BiSc16In15S48 [P1]
functional: HSE06+D3
cell volume: 1787 Å³
number of atoms in the cell: 80

AgNi2Pt6Fe3 [C2/m]
functional: DFT-PBE
cell volume: 343.5 Å³
number of formula units Z: 2

RbNaMg2As2 [P4mm]
functional: DFT (LDA)
cell volume: 150.6 Å³
number of formula units Z: 1

In2ZnGeN4 [Pmn21]
functional: DFT-r2SCAN
cell volume: 213.9 Å³
number of atoms in the cell: 16

WC-type vanadium carbide
functional: DFT-PBEsol
cell volume: 18.07 Å³
number of formula units Z: 1

defect chalcopyrite zinc thiogallate
functional: DFT-PBEsol
cell volume: 288.6 Å³
number of atoms in the cell: 14

Y4Pt3Si [Pmm2]
functional: DFT-r2SCAN
cell volume (Z = 1): 178.4 Å³
volume per atom: 22.30 Å³

WZr2Hf3N6 [P3m1]
functional: HISS
cell volume (Z = 1): 135.5 Å³
volume per atom: 11.29 Å³